Calculated properties

| formula | space group | theory | remark | result |
|---|---|---|---|---|
| ZrLaNO2 | No. 51 | DFT (r2SCAN) | - | unit cell volume (Z = 2) 144.4 Å³ |
| NiRuScSi2 | No. 119 | SevenNet-0 (machine-learned potential) | - | unit cell volume (10 atoms) 149.6 Å³ |
| Cd3BeSe4 | No. 215 | hybrid DFT (HSE06) | - | unit cell volume (Z = 1) 203.8 Å³; volume per atom 25.48 Å³ |
| HgPb2SSe2 | No. 156 | DFT-PBEsol | - | unit cell volume 200.5 Å³; number of atoms in the cell 6 |
| Ga3AlCa4O10 | No. 42 | DFT (r2SCAN) | - | unit cell volume 868.0 Å³; number of formula units Z 4 |
| WZrN2O2 | No. 7 | PET-MAD-S 1.6 (machine-learned potential) | - | unit cell volume (12 atoms) 133.5 Å³; volume per atom 11.13 Å³ |
| Mn4N | Pm-3m | PW91 | doubtful | unit cell volume 52.33 Å³; number of formula units Z 1 |
| Pd2Ta | No. 71 | DFT (r2SCAN) | - | unit cell volume (6 atoms) 93.24 Å³; volume per atom 15.54 Å³ |
| ordered W0.125Mo0.875 | No. 225 | HSE12s | - | unit cell volume (32 atoms) 499.1 Å³; volume per atom 15.60 Å³ |
| ScBa2HO3 | No. 129 | r2SCAN+rVV10 | - | unit cell volume 235.5 Å³; number of formula units Z 2 |
| Mg5CdSe4S2 | Cm | DFT (r2SCAN) | - | unit cell volume (Z = 2) 609.0 Å³ |
| TiTa13C7 | P3 | DFT (r2SCAN) | - | unit cell volume 288.8 Å³; number of formula units Z 1 |
| RbAg4In6 | P-6m2 | DFT-PBEsol | - | unit cell volume 258.5 Å³; number of atoms in the cell 11 |
| NbWO4 | Cmmm | r2SCAN+U | - | unit cell volume 143.5 Å³; number of atoms in the cell 12 |
| GaIn3Se2S2 | No. 156 | PBE+D3(BJ) | - | unit cell volume 213.1 Å³; number of formula units Z 1; volume per atom 26.64 Å³ |
| Np2MnRb3Te6 | No. 12 | r2SCAN+rVV10 | - | unit cell volume (Z = 2) 878.6 Å³ |
| NbWCSi | No. 160 | DFT (r2SCAN) | - | unit cell volume (hexagonal axes) 163.7 Å³; number of formula units Z 3 |
| InPtLu | No. 189 | PET-OMAD-S (machine-learned potential) | - | unit cell volume 182.9 Å³; number of formula units Z 3; volume per atom 20.32 Å³ |
| mitrofanovite Pt3Te4 | R-3m | rev-vdW-DF2 | - | unit cell volume (hexagonal axes, 21 atoms) 501.6 Å³; volume per atom 23.89 Å³ |
| AuSb2 | Fm-3m | DFT (LDA) | - | unit cell volume (12 atoms) 307.9 Å³ |
| Al3InZnAs4Se | No. 8 | hybrid DFT (HSE06) | - | unit cell volume 480.2 Å³; number of formula units Z 2 |
| AlSi12C12NH | P-3m1 | DFT (r2SCAN) | - | unit cell volume (Z = 2) 560.0 Å³; volume per atom 10.37 Å³ |
| chalcopyrite AlCuTe2 | - | MS2 | - | unit cell volume 428.8 Å³; number of formula units Z 4 |
| BiSb2As | No. 31 | r2SCAN+rVV10 | - | unit cell volume (8 atoms) 233.4 Å³ |